Simulation summary

Task: estimate the vdW-DF3-opt2 result for rhombohedral As$_3$Te$_2$ (R$\bar{3}$m).
Answer: total magnetic moment per atom 0.0 μ_B/atom

Task: estimate the PBEsol result for cubic CdCr$_2$Te$_4$ (Fd$\bar{3}$m).
Answer: total magnetic moment per atom 0.9 μ_B/atom

Task: estimate the r²SCAN+rVV10 result for SrPuCl6 (R-3).
Answer: total magnetic moment per atom 0.5 μ_B/atom

Task: estimate the r2SCAN result for tetragonal La$_2$YFeSn (P4/mmm).
Answer: total magnetic moment per atom 0.0 μ_B/atom

Task: estimate the r2SCAN result for tetragonal U$_3$Al$_2$Si$_3$ (I4cm).
Answer: total magnetic moment per atom 0.0 μ_B/atom

Q: What does PBEsol+SOC give for tetragonal Zr$_2$Sc$_2$Co$_3$Ga (P4mm) (2:2 superlattice)?
A: The total magnetic moment per atom is 0.2 μ_B/atom.

Task: estimate the r2SCAN result for monoclinic indium vanadate (C2/m).
Answer: total magnetic moment per atom 0.0 μ_B/atom

Q: What does r2SCAN give for NaSr2RuO6 (P21/c)?
A: The total magnetic moment per atom is 0.1 μ_B/atom.

Task: estimate the r2SCAN result for trigonal Fe$_2$Pb (P$\bar{3}$m1).
Answer: total magnetic moment per atom 1.8 μ_B/atom

Q: What does PBEsol give for HfFeBC (P4/nmm) (+1.5% biaxial strain in the (001) plane) (remark: not the ground state)?
A: The total magnetic moment per atom is 0.3 μ_B/atom.

Q: What does rev-vdW-DF2 give for orthorhombic SnGeSe$_2$ (Pmn2$_1$)?
A: The total magnetic moment per atom is 0.0 μ_B/atom.

Task: estimate the optB86b-vdW result for monoclinic ScSe$_3$ (P2$_1$/m).
Answer: total magnetic moment per atom 0.0 μ_B/atom

Task: estimate the r2SCAN result for monoclinic CaHf$_{15}$Si$_{16}$ (Cm).
Answer: total magnetic moment per atom 0.0 μ_B/atom

Task: estimate the r²SCAN+U+rVV10 result for monoclinic Na$_3$Li$_3$CrBr$_8$ (C2/m).
Answer: total magnetic moment per atom 0.3 μ_B/atom

Task: estimate the r2SCAN result for trigonal HfNb$_2$C$_3$ (P$\bar{3}$m1).
Answer: total magnetic moment per atom 0.0 μ_B/atom

Task: estimate the r²SCAN+rVV10 result for rhombohedral H$_4$MnAs$_3$NS$_6$ (R3) ((0001) biaxial strain, ε = +1.5%).
Answer: total magnetic moment per atom 0.3 μ_B/atom